Computed values

With r²SCAN+rVV10, we obtain for Tc8W7 (Fm-3m) a volume of the unit cell of 963.6 Å³ and a number of atoms in the cell of 60. With r2SCAN meta-GGA, we obtain for ZnIn2Se4 (Fd-3m) a volume of the unit cell of 1395 Å³ and a number of atoms in the cell of 56. Calculations on L21 AlCrCo2 with r²SCAN+rVV10 yield a conventional cell volume (Z = 4) of 180.5 Å³. With EAM (force field), we obtain for Au3Pd3Mo2 (Pmmn) a volume of the conventional unit cell of 262.5 Å³ and a number of formula units Z of 2. With PET-OMAD-S (machine-learned potential), we obtain for AuTe2I (Pmma) a cell volume of 239.2 Å³ and a number of atoms in the cell of 8. Calculations on IrY2LaO7 (Cmcm) with SevenNet-0 (machine-learned potential) yield a cell volume V of 600.5 Å³ and a number of formula units Z of 4. With r2SCAN meta-GGA, we obtain for RbCON (R-3c) a unit cell volume (hexagonal axes) of 1165 Å³, a number of atoms in the cell of 72 and a volume per atom of 16.18 Å³. Calculations on SnSi3Ge4 (Amm2) with MACE-MPA-0 (machine-learned potential) yield a conventional cell volume of 303.8 Å³, a number of formula units Z of 2 and a volume per atom of 18.99 Å³. Calculations on NiCu16Ca7O32 (P2) with HSEsol yield a cell volume V (Z = 1) of 584.1 Å³. With r2SCAN meta-GGA, we obtain for Al3AuV4 (Immm) a volume of the conventional unit cell (16 atoms) of 232.2 Å³. With r2SCAN meta-GGA, we obtain for Pt16Ni16Ge6Si24BAs (P1) a conventional cell volume (Z = 1) of 881.3 Å³ and a volume per atom of 13.77 Å³. Calculations on TiCoF8 (Imm2) with r²SCAN+U yield a cell volume of 237.2 Å³, a number of atoms in the cell of 20 and a volume per atom of 11.86 Å³. Calculations on V2HfC2 (R-3m) with AM05 yield a conventional cell volume (hexagonal axes, 15 atoms) of 169.9 Å³ and a volume per atom of 11.33 Å³. With r²SCAN-L, we obtain for ordered ZnSe0.8Te0.2 (R3m) a unit-cell volume (hexagonal axes) of 720.4 Å³ and a number of atoms in the cell of 30. Calculations on As3TeSe2 (P-3m1) with rev-vdW-DF2 yield a unit-cell volume (Z = 2) of 291.0 Å³. Calculations on Nb6SnAs (F4132) with DFT-LDA yield a volume of the conventional unit cell (Z = 8) of 1085 Å³. Calculations on Ti5MoIr6 (Pm) with PET-OMAD-S (machine-learned potential) yield a cell volume (Z = 1) of 175.6 Å³ and a volume per atom of 14.63 Å³. Calculations on InZnMg (F-43m) with GGA-PBEsol yield a conventional cell volume (Z = 4) of 255.7 Å³. Calculations on WSSe (Cm) with PBE+D3(BJ) yield a conventional cell volume of 224.6 Å³ and a number of atoms in the cell of 12. With GAM, we obtain for CuPt2Hf (P4/mmm) a conventional cell volume (4 atoms) of 64.13 Å³. Calculations on Ga6InAs3Sb4 (R3m) with GGA-PBEsol yield a unit cell volume (hexagonal axes) of 1128 Å³ and a number of formula units Z of 3. Calculations on PdCo2Fe3 (P4/mmm) with PET-OMat-S (machine-learned potential) yield a cell volume of 73.67 Å³, a number of formula units Z of 1 and a volume per atom of 12.28 Å³. Calculations on SnZr2N (P63/mmc) with GGA-PBEsol yield a volume of the unit cell of 135.0 Å³ and a number of atoms in the cell of 8. Calculations on BiSbS2F2 (Cmc21) with r2SCAN meta-GGA yield a unit-cell volume (24 atoms) of 520.1 Å³. With r2SCAN meta-GGA, we obtain for PtGeO3 (R-3m) a volume of the conventional unit cell (hexagonal axes) of 361.8 Å³ and a number of atoms in the cell of 30. Calculations on Sr2BiNbO6 (P4/mmm) with GGA-PBE yield a cell volume (10 atoms) of 155.6 Å³. With PET-MAD-S 1.6 (machine-learned potential), we obtain for AlAuSr2 (R3m) a volume of the conventional unit cell (hexagonal axes) of 427.8 Å³ and a number of formula units Z of 3. With r²SCAN+rVV10, we obtain for SnBa2Te3 (P-3m1) a unit cell volume (Z = 1) of 236.6 Å³. Calculations on AuRb2Cs2Br2Cl (P2/m) with r2SCAN meta-GGA yield a volume of the unit cell of 352.4 Å³, a number of atoms in the cell of 8 and a volume per atom of 44.06 Å³. Calculations on scandium tantalate (P-4m2) with GGA-PBE yield a cell volume of 64.81 Å³ and a number of formula units Z of 1. With r²SCAN0, we obtain for Pb2RbBr5 (I4/mcm) a volume of the conventional unit cell of 1063 Å³ and a number of atoms in the cell of 32. With r2SCAN meta-GGA, we obtain for MnCd2S3 (Cm) a unit cell volume (24 atoms) of 578.2 Å³.